DFT results

Ce4CBr4Cl in C2/m by r2SCAN+U → conventional cell volume (Z = 2) 580.4 Å³, volume per atom 29.02 Å³
ScSnF7 in Imma by r²SCAN → conventional cell volume 596.9 Å³, number of formula units Z 4
ordered Nb0.5Ta0.5Co3 in P-6m2 by r²SCAN → conventional cell volume 93.32 Å³, number of atoms in the cell 8
Hg4Hf5N4 in R-3m by r²SCAN → conventional cell volume (hexagonal axes) 634.5 Å³, number of formula units Z 3
Rb3BiCl6 in P2_1/c by r2SCAN+rVV10 → conventional cell volume (Z = 2) 675.6 Å³
CaPdAlSi2 in I-4m2 by LDA → conventional cell volume (Z = 2) 168.1 Å³
CuZn16Sn8Si8P31 in P1 by r²SCAN → conventional cell volume 1326 Å³, number of atoms in the cell 64
ordered Sn0.5Si0.5O2 in F-43m by MACE-MPA-0 (machine-learned potential) → conventional cell volume 550.3 Å³, number of atoms in the cell 24